Computed values

## Ti4P3 (I-43d)
r2SCAN meta-GGA results
interband contribution to ε_2 at 3 eV: 13
interband contribution to ε_2 at 5 eV: 12

## Pt4Ir (R-3m)
r2SCAN meta-GGA results
interband contribution to ε_2 at 3 eV: 11
interband contribution to ε_2 at 5 eV: 4.6